r2SCAN+rVV10 run on P42/mnm GeO2(101) with a R-3 ZnTiO3(0001) overlayer finished: smallest cross-interface atomic separation = 2.05 angstrom
r²SCAN run on TiMnIrGa (I-4m2) finished: Néel temperature TN = 483 K, MFA critical temperature Tc = 632 K, asymptotic Curie temperature = -842 K, energy width of the spin-wave spectrum = 102 meV, spin-wave velocity along the fastest direction = 44 km/s
r²SCAN run on PdBiAs2 (C2/m) finished: volume per atom = 22.2 Å³ per atom
r2SCAN and r2SCAN+rVV10 run on WMoTe4 (Cmm2) finished: max. EO coefficient rij = 0.69 pm/V, largest product of the cubed refractive index and the Pockels coefficient = 18.9 pm/V, highest n³r normalized by the relative permittivity in the field direction = 1.59 pm/V